DFT results

Within PBEsol, AuSrSe₂ (C2/m) is found to have a cell volume (Z = 4) of 432.5 Å³.